Calculated properties

| Formula | Symmetry | System | Functional | Density of states within about 0.2 eV of the Fermi energy [states/eV per atom] |
|---|---|---|---|---|
| tetragonal Be2 P4 Pb1 Si1 | I-4, #82 | on the lattice of Be2GeSiP4 | r2SCAN+rVV10 | 0.012 |